Computed values

RhIr (R-3m, no. 166) was studied in r2SCAN meta-GGA, where its shear modulus G equals 202 GPa and its Young's modulus equals 505 GPa.
La2SnTe (R-3m, no. 166) was studied in r2SCAN meta-GGA, where its shear modulus G equals 27 GPa and its Young's modulus equals 69 GPa.
Within r2SCAN meta-GGA, LiSrO (P4/nmm) is found to have a shear modulus G of 26 GPa and a Young's modulus of 66 GPa.
Within r2SCAN+U, CoHfF6 (R-3, no. 148) is found to have a shear modulus G of 22.2 GPa, a Young's modulus of 41.2 GPa, a Poisson ratio of -0.07, a crystal density of 4.92 g/cc, an incompressibility K of 8.1 GPa and a universal anisotropy factor AU of 4.8.
Within r2SCAN meta-GGA, TiNbMo6 (Amm2) is found to have a shear modulus G of 94.3 GPa, a Young's modulus of 250 GPa, a Poisson ratio of 0.33, a crystal density of 9.38 g/cc, an incompressibility K of 239 GPa and a universal anisotropy factor AU of 0.48.
Within r2SCAN meta-GGA, Ag2ZnSiS4 (Pc, no. 7) is found to have a shear modulus G of 20 GPa and a Young's modulus of 56 GPa.
Within r2SCAN meta-GGA, La3Ni3Ga (Cmcm, no. 63) is found to have a shear modulus G of 9 GPa and a Young's modulus of 27 GPa.
Within r2SCAN meta-GGA, Zr3NiAl3Ge2 (P-62m, no. 189) is found to have a shear modulus G of 70.0 GPa, a Young's modulus of 179 GPa, a Poisson ratio of 0.27, a crystal density of 6.11 g/cc, an incompressibility K of 132 GPa and a universal anisotropy factor AU of 0.70.
Mn2Pd6B (P4/mmm, no. 123) was studied in r2SCAN meta-GGA, where its shear modulus G equals 60.3 GPa, its Young's modulus equals 161 GPa, its Poisson ratio equals 0.33, its crystal density equals 9.69 g/cc, its incompressibility K equals 159 GPa and its universal anisotropy factor AU equals 0.48.
C13H14Cl2N4OZn (P2/c, no. 13) was studied in r2SCAN+rVV10, where its shear modulus G equals 5.7 GPa, its Young's modulus equals 15.1 GPa, its Poisson ratio equals 0.33, its crystal density equals 1.79 g/cc, its incompressibility K equals 14.4 GPa and its universal anisotropy factor AU equals 2.4.
Lu5Zr3Co16 (P-43m, no. 215) was studied in r2SCAN meta-GGA, where its shear modulus G equals 37 GPa and its Young's modulus equals 101 GPa.
Ta2O3(SO3)2 (P21/c, no. 14) was studied in r2SCAN meta-GGA, where its shear modulus G equals 38.8 GPa, its Young's modulus equals 98.9 GPa, its Poisson ratio equals 0.27, its crystal density equals 5.20 g/cc, its incompressibility K equals 72.7 GPa and its universal anisotropy factor AU equals 0.56.
La4Ir2Se (R-3m, no. 166) was studied in r2SCAN+rVV10, where its shear modulus G equals 22.1 GPa, its Young's modulus equals 57.0 GPa, its Poisson ratio equals 0.29, its crystal density equals 8.07 g/cc, its incompressibility K equals 42.3 GPa and its universal anisotropy factor AU equals 1.1.
Within r2SCAN meta-GGA, Zr5Rh (C2/m, no. 12) is found to have a shear modulus G of 42.5 GPa, a Young's modulus of 112 GPa, a Poisson ratio of 0.32, a crystal density of 7.29 g/cc, an incompressibility K of 101 GPa and a universal anisotropy factor AU of 0.53.
Hf2Se3 (R-3) was studied in r2SCAN meta-GGA, where its shear modulus G equals 46.9 GPa, its Young's modulus equals 116 GPa, its Poisson ratio equals 0.24, its crystal density equals 8.60 g/cc, its incompressibility K equals 74.0 GPa and its universal anisotropy factor AU equals 0.35.
Within r2SCAN meta-GGA, Ta2Nb5V (I4/mmm, no. 139) is found to have a shear modulus G of 43.8 GPa, a Young's modulus of 121 GPa, a Poisson ratio of 0.38, a crystal density of 10.3 g/cc, an incompressibility K of 168 GPa and a universal anisotropy factor AU of 0.32.